Simulation summary

Formula, Space group, Method, Remark, Result
Ta₂Ge, "Pnma, #62", r²SCAN, -, unit cell volume (Z = 4) 202.3 Å³
Re₂VS₄Te₂, "P3m1, #156", rev-vdW-DF2, -, unit cell volume 188.2 Å³; number of atoms in the cell 9
Sc₄In₂AlGa₃N₁₀, "Cm, #8", SevenNet-l3i5 (machine-learned potential), -, cell volume V 442.0 Å³; number of atoms in the cell 40
Rb₂InBiCl₆, "R3, #146", r²SCAN, -, conventional cell volume (hexagonal axes) 1051 Å³; number of formula units Z 3
MoGeSi, "P4/mmm, #123", PBEsol, -, cell volume V (6 atoms) 84.22 Å³
Pb₂Ta₃S₆, "R3m, #160", LDA, -, unit cell volume (hexagonal axes) 657.7 Å³; number of atoms in the cell 33
VReSTe₃, "P3m1, #156", PBE+D3(BJ), -, volume of the unit cell 126.8 Å³; number of formula units Z 1
LaNi₂Si₂, "I4/mmm, #139", PBEsol, -, cell volume V 158.7 Å³; number of formula units Z 2
Co₂WGe₃, "P4̄m2, #115", MACE-MPA-0 (machine-learned potential), -, conventional cell volume 91.00 Å³; number of formula units Z 1
Pt₂Al₃, "P3̄m1, #164", MACE-MPA-0 (machine-learned potential), -, unit cell volume (5 atoms) 80.80 Å³
Ni2In-type Fe₂Ge, -, MS1, doubtful, cell volume V 73.17 Å³; number of atoms in the cell 6
Zr3ZnN, Cmcm, r²SCAN, -, volume of the conventional unit cell 342.0 Å³; number of atoms in the cell 20